Within r2SCAN+rVV10, CuAlP2Se6 in R3 (at 600 K) is found to have a frequency below which heat is carried (50%) of 32 cm-1 and a frequency below which heat is carried (90%) of 80 cm-1.

the hafnium zinc nitride Hf$_{3}$Zn$_{3}$N in Fd$\bar{3}$m, No. 227 (T = 600 K) was studied in DFT (r2SCAN), where its frequency below which heat is carried (50%) equals 49 cm-1 and its frequency below which heat is carried (90%) equals 139 cm-1.

Within DFT (r2SCAN), the scandium molybdenum oxide Sc$_{6}$MoO$_{12}$ in R$\bar{3}$, No. 148 (T = 600 K) is found to have a frequency below which heat is carried (50%) of 70 cm-1 and a frequency below which heat is carried (90%) of 282 cm-1.

the yttrium silver scandium oxide YAg$_{2}$ScO$_{4}$ in P$\bar{3}$m1, No. 164 (T = 600 K) was studied in DFT (r2SCAN), where its frequency below which heat is carried (50%) equals 80 cm-1 and its frequency below which heat is carried (90%) equals 252 cm-1.

V2O3F in Amm2 (at 600 K) was studied in r2SCAN+U, where its frequency below which heat is carried (50%) equals 127 cm-1 and its frequency below which heat is carried (90%) equals 326 cm-1.

wurtzite AlP in P6$_{3}$mc, No. 186 (T = 300 K) was studied in DFT (r2SCAN), where its frequency below which heat is carried (50%) equals 107 cm-1 and its frequency below which heat is carried (90%) equals 200 cm-1.

double perovskite Sr$_{2}$GdSbO$_{6}$ (T = 300 K) was studied in DFT (r2SCAN), where its frequency below which heat is carried (50%) equals 56 cm-1 and its frequency below which heat is carried (90%) equals 168 cm-1.

the samarium beryllium chromium sulfide Sm$_{3}$BeCrS$_{7}$ in P6$_{3}$, No. 173 (T = 600 K) was studied in DFT (r2SCAN), where its frequency below which heat is carried (50%) equals 39 cm-1 and its frequency below which heat is carried (90%) equals 156 cm-1.

the calcium phosphide CaP in P$\bar{6}$2m, No. 189 (T = 600 K) was studied in DFT (r2SCAN), where its frequency below which heat is carried (50%) equals 96 cm-1 and its frequency below which heat is carried (90%) equals 192 cm-1.

the Ti-Co-Ru-Al compound TiCoRuAl in F$\bar{4}$3m, No. 216 (T = 600 K) was studied in DFT (r2SCAN), where its frequency below which heat is carried (50%) equals 146 cm-1 and its frequency below which heat is carried (90%) equals 267 cm-1.

Within r2SCAN+U, the chromium titanium oxide Cr$_{2}$TiO$_{5}$ in Cmcm, No. 63 (T = 300 K) is found to have a frequency below which heat is carried (50%) of 85 cm-1 and a frequency below which heat is carried (90%) of 251 cm-1.

the platinum scandium tantalum oxide PtScTaO$_{6}$ in P4$_{2}$nm, No. 102 (T = 300 K) was studied in DFT (r2SCAN), where its frequency below which heat is carried (50%) equals 68 cm-1 and its frequency below which heat is carried (90%) equals 151 cm-1.